{"compound": "SrTa2O6", "space_group": "P-31m, No. 162", "system": "oxygen-site vacancy", "method": "the study of a defect (r²SCAN, against HSE06's band edges)", "formation energy of V_O at midgap in the O-poor limit [eV]": -0.27}